DFT results

According to DFT (r2SCAN), Ag2CuSn (P-6m2) has a unit-cell volume of 144.7 Å³ and a number of formula units Z of 2.

At the DFT (r2SCAN) level, Fe14InSi (P4/mmm) shows a volume of the unit cell of 199.2 Å³ and a number of formula units Z of 1.